Computed values

According to r2SCAN+rVV10, Pt(111)/rutile-type SiO2(110) has an equilibrium interfacial distance d_0 of 2.01 Å.
According to r2SCAN+rVV10, CuZn(110) on SiC(110) (zinc blende structure) has an equilibrium interfacial distance d_0 of 1.94 Å.
At the r2SCAN+rVV10 level, Mo(110) on B-ended MgB2(0001) (aluminium diboride structure) shows an equilibrium interfacial distance d_0 of 1.75 Å.
At the r2SCAN+rVV10 level, Ta(110)/La2O3(0001) shows an equilibrium interfacial distance d_0 of 1.50 Å.
At the r2SCAN+rVV10 level, Sb(0001) on C(001) (diamond structure) shows an equilibrium interfacial distance d_0 of 1.76 Å.
According to r2SCAN+rVV10, Rh(111)/SnO2(100) (remark: the interface didn't stay intact) has an equilibrium interfacial distance d_0 of 1.32 Å.
According to r2SCAN+rVV10, Rh(001) on ZrSiO4(100) (zircon structure) has an equilibrium interfacial distance d_0 of 1.90 Å.
According to r2SCAN+rVV10, Os(0001)/diamond-type C(111) has an equilibrium interfacial distance d_0 of 2.01 Å.